Computed values

HSE06 fit to orders, Monte Carlo run on FeVO3 in No. 148, transition: Curie finished: TC (HSE06, energy mapping) = 484 K; vs expt.: FeVO3 (phase not stated): Curie temperature = 445 K (approximate; small spontaneous net moment vanishes, vibrating coil magnetometer)